GGA-PBEsol run on CuSi2P3 in Imm2, #44 finished: frequency of the lowest Γ-point optical mode (negative values denote imaginary frequencies) = 83.24 1/cm, κ_l,avg (300 K) = 26.57 W/mK, average lattice thermal conductivity of the isotopically pure crystal at 300 K = 26.97 W/mK